Computed values

Sr4InSi [C2/c]; r2SCAN; B: 19.2 GPa
PbBe2(PO4)2 [P2_1/c]; r2SCAN; B: 66.2 GPa
ScTi5 [P-62m]; r2SCAN; B: 89.3 GPa
Ba2ScGaS5 [Cmc2_1]; r2SCAN+rVV10; B: 48.9 GPa
CuAu-ordered Ga2AsP; r2SCAN; B: 79.9 GPa
Ba2Zr2Si3O12 [P213]; r2SCAN; B: 73.6 GPa